fergusonite lanthanum orthoniobate; r²SCAN; volume of the unit cell (Z = 4): 335.8 Å³
AuGa3 [Pm-3n]; r²SCAN; volume of the unit cell: 141.2 Å³; number of formula units Z: 2
CoClF2 [P-1]; r2SCAN+U+rVV10; conventional cell volume: 129.8 Å³; number of formula units Z: 2; volume per atom: 16.23 Å³
K2VCl4 [I4/mmm]; r2SCAN+U+rVV10; conventional cell volume (Z = 2): 370.7 Å³; volume per atom: 26.48 Å³
BaSiCl6 [Fm-3m]; HSE06; cell volume: 1160 Å³; number of atoms in the cell: 32
PtIn4 [Im-3m]; MS-B86bl; unit-cell volume: 251.0 Å³; number of atoms in the cell: 10
β1-Cu3Al [Fm-3m]; OFR2; cell volume V: 191.5 Å³; number of atoms in the cell: 16
gadolinium titanate pyrochlore; HSE06; unit cell volume (Z = 8): 1048 Å³
ScCu4Ga [F-43m]; vdW-DF-C09; volume of the conventional unit cell (Z = 4): 324.1 Å³; volume per atom: 13.50 Å³
Ca2NiWO6 [R3]; r2SCAN+U; unit cell volume (hexagonal axes, 30 atoms): 347.1 Å³; volume per atom: 11.57 Å³
Ta2NbCo9 [R-3m]; r²SCAN; cell volume V (hexagonal axes): 427.0 Å³; number of formula units Z: 3
GaGeSe [P3m1]; r2SCAN+D4; unit cell volume (Z = 2): 144.5 Å³
POCl3 [Pnma]; r2SCAN+D4; cell volume (20 atoms): 483.2 Å³
CrSeI [Pmmn]; r2SCAN+rVV10; unit cell volume (Z = 2): 164.5 Å³
Th3CdAs2 [Cmcm]; r2SCAN+rVV10; unit cell volume (24 atoms): 665.5 Å³; volume per atom: 27.73 Å³
C6H12Cl4N2O2Sn [P-1]; r2SCAN+rVV10; volume of the conventional unit cell (54 atoms): 645.3 Å³; volume per atom: 11.95 Å³